DFT results

Crystal & Symmetry & Method & r2SCAN square-wire resistivity ρ (w = 8 nm, T = 300 K, any SOC correction included) [μΩ·cm] & r2SCAN Drude scattering time τ of electrons at 300 K, including any SOC correction [fs] & ρ$_{ph}$(77 K) from Ziman's formula (r2SCAN, with any SOC correction) [μΩ·cm] & Drude plasma frequency from r2SCAN, SOC-corrected where applicable [eV] & (1/ρ)(dρ/dT) of the phonon-limited resistivity at 300 K in r2SCAN with any SOC correction [% per K] & r2SCAN electrical resistivity anisotropy ratio (max/min, including any SOC correction) \\
\hline
Nb$_{4}$SiC$_{3}$ & P6$_{3}$/mmc & r2SCAN & 44.4 & 5.5 & 5.64 & 4.19 & 0.415 & 1.69 \\